| formula | space group | theory | remark | result |
|---|---|---|---|---|
| ScV | Pm-3m | PBE | not the ground state | net magnetic moment 3.37 μB per formula unit |
| cubic Laves phase Fe2Sc | - | r2SCAN | - | net moment m per formula unit 3.34 μ_B |